| Formula | Symmetry | Theory | Result |
|---|---|---|---|
| rhombohedral InTeTl | R-3m | r²SCAN+rVV10 | cell volume V (hexagonal axes) 580.5 Å³; number of formula units Z 6 |
| monoclinic Au9K2Mg | P2/m | r2SCAN | cell volume V 258.4 Å³; number of formula units Z 1 |